DFT results

| Compound | Symmetry | Functional | Result |
|---|---|---|---|
| ilmenite-type NiMnO3 | No. 148 | r²SCAN+U shifted to the HSE06 gap | ordinary index no at 589 nm (E ⊥ c) 2.70; refractive index n in the crystallographic c direction at λ = 589 nm 2.64 |
| C10H9ClN2O4 | No. 7 | r²SCAN+rVV10 shifted to the HSE06 gap | refractive index (589 nm, 33° from c) 1.55; index of refraction at 22° to the a-axis for a wavelength of 589 nm 1.89; nb(589 nm) 2.12 |
| Br4 F2 Rb2 Ti1 | No. 139 | r²SCAN+rVV10 shifted to the HSE06 gap | ordinary index no at 589 nm (E ⊥ c) 2.02; refractive index n in the crystallographic c direction at λ = 589 nm 1.72 |
| Bi1 K1 Sr1 | No. 62 | r²SCAN shifted to the HSE06 gap with spin–orbit coupling | index of refraction along a at a wavelength of 589 nm 3.68; nb(589 nm) 3.64; refractive index n in the crystallographic c direction at λ = 589 nm 3.68 |
| Na1 Ni1 P2 Rb1 | No. 63 | r²SCAN shifted to the HSE06 gap | index of refraction along a at a wavelength of 589 nm 2.93; nb(589 nm) 3.33; refractive index n in the crystallographic c direction at λ = 589 nm 4.45 |
| RbLiMgS2 | I-4m2 | r²SCAN shifted to the HSE06 gap | ordinary index no at 589 nm (E ⊥ c) 1.97; refractive index n in the crystallographic c direction at λ = 589 nm 1.95 |
| ZrN2I4 | P-1 | r²SCAN+rVV10 shifted to the HSE06 gap | refractive index (589 nm, 26° from c) 2.25; refractive index at 589 nm nearly normal to the bc plane 2.51; refractive index for 589 nm light polarised at an angle of 47° to the b-axis 2.85 |
| Cl7 I1 Nb3 | No. 156 | r²SCAN+rVV10 shifted to the HSE06 gap | ordinary index no at 589 nm (E ⊥ c) 2.27; refractive index n in the crystallographic c direction at λ = 589 nm 2.17 |
| Ba1 Ge2 Mn1 S6 | No. 15 | r²SCAN shifted to the HSE06 gap | refractive index n in the crystallographic c direction at λ = 589 nm 2.48; nb(589 nm) 2.60; n(589 nm) for E ⊥ bc 2.60 |
| Nd1 Se2 Tl1 | No. 166 | r²SCAN+rVV10 shifted to the HSE06 gap | ordinary index no at 589 nm (E ⊥ c) 3.02; refractive index n in the crystallographic c direction at λ = 589 nm 3.08 |
| Ce2 Li3 Np1 Se6 | No. 12 | r²SCAN shifted to the HSE06 gap | refractive index n for 589 nm light polarised normal to (001) 2.44; index of refraction at 30° to the a-axis for a wavelength of 589 nm 2.70; refractive index for 589 nm light polarised at an angle of 30° to the b-axis 2.78 |
| Ge1 Nb2 O6 | No. 15 | r²SCAN shifted to the HSE06 gap | refractive index (589 nm, 31° from c) 2.43; nb(589 nm) 2.48; index of refraction at 31° to the a-axis for a wavelength of 589 nm 2.72 |
| O1 Se1 Zr1 | No. 129 | r²SCAN shifted to the HSE06 gap | ordinary index no at 589 nm (E ⊥ c) 3.82; refractive index n in the crystallographic c direction at λ = 589 nm 3.71 |
| CsRbP3 | Fmmm | r²SCAN+rVV10 shifted to the HSE06 gap | index of refraction along a at a wavelength of 589 nm 3.36; nb(589 nm) 2.31; refractive index n in the crystallographic c direction at λ = 589 nm 4.24 |
| Cs1 Na2 P1 S4 | No. 121 | r²SCAN+rVV10 shifted to the HSE06 gap | ordinary index no at 589 nm (E ⊥ c) 1.98; refractive index n in the crystallographic c direction at λ = 589 nm 1.97 |
| C1 N2 O2 Pu2 | No. 164 | r²SCAN shifted to the HSE06 gap | ordinary index no at 589 nm (E ⊥ c) 2.21; refractive index n in the crystallographic c direction at λ = 589 nm 2.34 |